Simulation summary

Compound  Symmetry  Functional  Remark  Result
CsKAu<sub>2</sub>  Fm-3m  r2SCAN+rVV10  -  net moment per formula unit 0.00 μB
Pr3InN  Pm-3m  PBEsol  other calculations of this phase find no net moment  total spin moment 6.83 μB per formula unit
MoFe<sub>2</sub>Al  I4/mmm  LAK  doubtful: it relaxed to a cell whose proportions differ from the given one's by over 8%  net magnetic moment per f.u. 0.00 μ_B
CuC<sub>4</sub>N<sub>3</sub>  Ima2  r²SCAN  -  net magnetic moment 0.00 μB per formula unit
Cr4Zr2Si5  Ibam  PBE  -  magnetic moment 0.00 μB/formula unit
ScHfIr<sub>8</sub>  P4/m  r²SCAN  -  magnetic moment 0.00 μB per formula unit
Mn<sub>2</sub>AlP  P2<sub>1</sub>  PBEsol  another spin order may be lower  magnetic moment per formula unit 2.02 μB
Mn<sub>6</sub>AlIn  Pm-3  PBE  another spin order may be lower  magnetic moment 3.80 μB/formula unit
CoPtNi  Imm2  HSE06  -  total magnetic moment 3.36 μB/formula unit
Mg<sub>2</sub>Cd<sub>3</sub>Se<sub>5</sub>  Cmc2<sub>1</sub>  r2SCAN+rVV10  -  magnetic moment 0.00 μB per formula unit
Ag<sub>4</sub>SnSe<sub>5</sub>  I4/m  r2SCAN+rVV10  -  magnetic moment per formula unit 0.00 μB
PbSbTeSeI  Pnma  r2SCAN+rVV10  -  total magnetic moment 0.00 μB per formula unit